1. B2CoIrSr [I-4m2]: r2SCAN E_f -0.47 eV per atom
2. Al2V2O7 [P-1], no spin: r2SCAN E_f -2.86 eV per atom
3. AlCuInLiS2Te2 [P1]: r2SCAN+SOC E_f -0.80 eV per atom
4. InSr5Zn4 [P4/mmm]: r2SCAN E_f -0.24 eV per atom